DFT results

compound	symmetry	system	theory	remark	result
RhVOF4	Cc	-	r2SCAN+U	-	formation energy from the elements -2.32 eV per atom
Rb2VCl4	I4/mmm	-	r2SCAN+U+rVV10	-	magnitude of e²qQ/h at the V site 1.57 MHz; highest nuclear quadrupole resonance frequency of vanadium 0.336 MHz
Pd2In	C2/m	neutral boron at an interstitial site, 36-site supercell, μ_Pd at the Pd-rich limit	r2SCAN+D3(BJ)	doubtful: it includes the strain energy of another functional's geometry	energy of formation 0.88 eV
hanawaltite (Hg7O3Cl2)	-	(001) plane strained biaxially by +2%	hybrid DFT (HSE06)	without LO-TO splitting	top zone-centre optical mode 561 cm⁻¹